Computed values

Compound, Symmetry, Theory, Result
NaSbO2, C2/c, r²SCAN, theoretical density 4.75 g/cm3; decomposition energy (negative if stable) 13 meV atom⁻¹; E_coh 3.94 eV atom⁻¹
Ta3MoC4, Pm-3m, DFT-LDA, formation enthalpy -0.47 eV atom⁻¹